Simulation summary

r2SCAN+SOC predicts that Ba4Mg3Li (space group P4/mmm) has a unit-cell volume (Z = 1) of 340.6 Å³ and a volume per atom of 42.57 Å³.
r2SCAN meta-GGA gives Th2CuAl2Si3 (space group P3m1) a unit cell volume of 164.6 Å³ and a number of formula units Z of 1.
PET-MAD-S 1.6 (machine-learned potential) gives Au4AgIn (space group Cmmm) a unit-cell volume of 222.4 Å³, a number of atoms in the cell of 12 and a volume per atom of 18.53 Å³.
r2SCAN meta-GGA gives Sc2TcAg (space group P4/mmm) a unit-cell volume of 73.44 Å³, a number of atoms in the cell of 4 and a volume per atom of 18.36 Å³.
r2SCAN meta-GGA predicts that ErFe5Al7 (space group Imm2) has a unit-cell volume (26 atoms) of 374.1 Å³.
HSE06+D3 gives 2H-MoSe2 a unit cell volume of 112.9 Å³ and a number of formula units Z of 2.
DFT (PBEsol) gives Ti2TaC3 (space group P-3m1) a unit cell volume of 61.63 Å³ and a number of atoms in the cell of 6.
r2SCAN meta-GGA predicts that Mg3In (space group Pmmm) has a cell volume (Z = 1) of 90.32 Å³.
r2SCAN+rVV10 gives Cu3BeTe4 (space group I-42m) a unit cell volume (Z = 2) of 382.7 Å³.
PET-OMat-S (machine-learned potential) predicts that Mg2CdZn2Se5 (space group I-4m2) has a volume of the unit cell of 522.9 Å³ and a number of atoms in the cell of 20.
DFT (PBEsol) predicts that ZrTi3Si4 (space group Pmmm) has a cell volume V of 120.0 Å³, a number of formula units Z of 1 and a volume per atom of 14.99 Å³.
r2SCAN+rVV10 predicts that TlCuCd2S4 (space group Pmn21) has a cell volume V (16 atoms) of 375.0 Å³.
r2SCAN meta-GGA gives face-centered cubic Pr a cell volume V of 146.4 Å³, a number of atoms in the cell of 4 and a volume per atom of 36.60 Å³.
DFT (PBEsol) predicts that YTaMo2W2 (space group Imm2) has a cell volume (Z = 2) of 216.0 Å³ and a volume per atom of 18.00 Å³.
r2SCAN meta-GGA predicts that epsilon-TaN (space group P-62m) has a cell volume of 68.14 Å³ and a number of formula units Z of 3.
r2SCAN meta-GGA predicts that ZnAl2SiN4 (space group I-4) has a conventional cell volume (16 atoms) of 165.0 Å³ and a volume per atom of 10.31 Å³.